Simulation summary

orthorhombic Y₂Ru₂Ga (Immm); r2SCAN; Y 4d partial density of states at the Fermi level per eV per Y atom 0.46; Ru 4d partial density of states at the Fermi level per eV per Ru atom 0.96; Ga 4s partial density of states at the Fermi level per eV per Ga atom 0.034; Ga 4p partial density of states at the Fermi level per eV per Ga atom 0.30
monoclinic Pd₃PtZn (C2/c); r2SCAN; Pd 4d partial density of states at the Fermi level per eV per Pd atom 1.28; Pt 5d partial density of states at the Fermi level per eV per Pt atom 1.55; Zn 3d partial density of states at the Fermi level per eV per Zn atom 0.010
tetragonal TiPd₆Tl (P4/mmm); r2SCAN; Ti 3d partial density of states at the Fermi level per eV per Ti atom 0.34; Pd 4d partial density of states at the Fermi level per eV per Pd atom 0.25; Tl 6s partial density of states at the Fermi level per eV per Tl atom 0.026; Tl 6p partial density of states at the Fermi level per eV per Tl atom 0.11
orthorhombic LaZr (Pbcm); r2SCAN; La 5d partial density of states at the Fermi level per eV per La atom 0.95; La 4f partial density of states at the Fermi level per eV per La atom 0.13; Zr 4d partial density of states at the Fermi level per eV per Zr atom 1.02
orthorhombic HfFeGa₂ (Pnma); r2SCAN; Hf 5d partial density of states at the Fermi level per eV per Hf atom 0.58; Fe 3d partial density of states at the Fermi level per eV per Fe atom 0.75; Ga 4s partial density of states at the Fermi level per eV per Ga atom 0.024; Ga 4p partial density of states at the Fermi level per eV per Ga atom 0.17
orthorhombic HoCoSi (Pnma); r2SCAN; Ho 5d partial density of states at the Fermi level per eV per Ho atom 0.60; Co 3d partial density of states at the Fermi level per eV per Co atom 0.83; Si 3p partial density of states at the Fermi level per eV per Si atom 0.39
tetragonal HfCuSi₂ (P4/nmm); r2SCAN; Hf 5d partial density of states at the Fermi level per eV per Hf atom 0.65; Cu 3d partial density of states at the Fermi level per eV per Cu atom 0.13; Si 3p partial density of states at the Fermi level per eV per Si atom 0.24
ScZr7 (Fm-3m); r2SCAN; Sc 3d partial density of states at the Fermi level per eV per Sc atom 0.82; Zr 4d partial density of states at the Fermi level per eV per Zr atom 1.25
CsCl-type LuPd; r2SCAN; Lu 5d partial density of states at the Fermi level per eV per Lu atom 0.59; Lu 4f partial density of states at the Fermi level per eV per Lu atom 0.001; Pd 4d partial density of states at the Fermi level per eV per Pd atom 0.17
Y2WC2 (P42/mnm); r2SCAN; Y 4d partial density of states at the Fermi level per eV per Y atom 0.44; W 5d partial density of states at the Fermi level per eV per W atom 0.56; C 2p partial density of states at the Fermi level per eV per C atom 0.093
tetragonal PrCo₂B₂ (I4/mmm); r2SCAN; Pr 5d partial density of states at the Fermi level per eV per Pr atom 0.57; Co 3d partial density of states at the Fermi level per eV per Co atom 0.43; B 2p partial density of states at the Fermi level per eV per B atom 0.16
monoclinic Fe₈Al₂Si (C2/m); r2SCAN; Fe 3d partial density of states at the Fermi level per eV per Fe atom 0.62; Al 3p partial density of states at the Fermi level per eV per Al atom 0.21; Si 3p partial density of states at the Fermi level per eV per Si atom 0.27